Calculated properties

r2SCAN+U run on Sr3Mn2O5Cl2 (No. 139) finished: saturation magnetisation μ_0M_s = 0.50 T, spin polarisation at the Fermi level = 100 %